{"formula": "Co3Ni3Pd2", "sg": "Pmmm", "xc": "DFT (PBEsol)", "D_calc [g cm⁻³]": 10.14, "mean NN distance [Å]": 2.518, "a-axis length [Å]": 3.570, "b [Å]": 3.640, "c [Å]": 7.126, "mean bond length between the Pd site and its 12 nearest neighbours [Å]": 2.539}
{"formula": "AsCuGeSe", "sg": "R3m", "xc": "HSEsol", "D_calc [g cm⁻³]": 5.68, "energy relative to competing phases [meV atom⁻¹]": -11}